zinc-blende HgSe [F-43m, No. 216]
functional: GGA-PBE
cell volume V: 245.4 Å³
number of formula units Z: 4

Cs3RbSe2 [P-4m2]
functional: GGA-PBEsol
cell volume V: 277.0 Å³
number of formula units Z: 1

Ca3 Hg8 Sr1 [Cm, No. 8]
functional: GGA-PBEsol
cell volume V: 601.9 Å³
number of formula units Z: 2

1T-TaSe2
functional: HSE06+D3(BJ)
cell volume V: 60.71 Å³
number of atoms in the cell: 3

Ce1 N2 Y1 [R-3m, No. 166]
functional: r²SCAN
cell volume V (hexagonal axes, Z = 3): 186.2 Å³

Nb1 Sn1 Ta4 [C2/m, No. 12]
functional: r²SCAN
cell volume V (Z = 2): 223.6 Å³
volume per atom: 18.63 Å³

Al5 Pt1 Ti1 [P4/mmm, No. 123]
functional: HSE
cell volume V (Z = 1): 114.1 Å³
volume per atom: 16.30 Å³

Cd3 Se5 Te1 Zn3 [P3m1, No. 156]
functional: PET-MAD-S 1.6 (machine-learned potential)
cell volume V: 320.5 Å³
number of atoms in the cell: 12

AgMg2ScS4 [P2/m]
functional: r²SCAN
cell volume V: 147.4 Å³
number of formula units Z: 1
volume per atom: 18.43 Å³

Cs1 La1 Te2 [R3m, No. 160]
functional: MACE-MPA-0+D3(BJ) (machine-learned potential)
cell volume V (hexagonal axes): 511.9 Å³
number of formula units Z: 3

orthorhombic PtSi
functional: r²SCAN
cell volume V (8 atoms): 120.6 Å³
volume per atom: 15.08 Å³

Pd1 S1 [P6_3/mmc, No. 194]
functional: PET-OMAD-S (machine-learned potential)
cell volume V (Z = 2): 62.57 Å³

1T-PtS2
functional: r²SCAN+D3(BJ)
cell volume V: 55.59 Å³
number of atoms in the cell: 3
volume per atom: 18.53 Å³

Ag3 Zn2 Zr3 [Pmm2, No. 25]
functional: PET-OMat-S (machine-learned potential)
cell volume V: 152.4 Å³
number of atoms in the cell: 8

bcc In
functional: PET-OMAD-S (machine-learned potential)
cell volume V: 51.66 Å³
number of atoms in the cell: 2
volume per atom: 25.83 Å³

Cu [Fm-3m]
functional: GGA-PBEsol
cell volume V (4 atoms): 45.03 Å³
volume per atom: 11.26 Å³